Calculated properties

Task: estimate the r²SCAN+D3(BJ) result for CdI2-type HfSe2.
Answer: lowest Γ-point phonon frequency excluding acoustic modes (imaginary reported as negative) 106.3 cm^-1, lattice thermal conductivity at 300 K, averaged over x, y and z 9.228 W/(m K), lattice contribution to the thermal conductivity normal to the c axis at 300 K 12.67 W/(m K) and average lattice thermal conductivity of the isotopically pure crystal at 300 K 9.326 W/(m K)

Q: What does r²SCAN give for MgNiRuGe [F-43m]?
A: The n(Ge 4p) per atom summed over filled states is 3.2 and the barycentre of the filled part of the Ge 4p band referenced to the Fermi energy is -4.79 eV.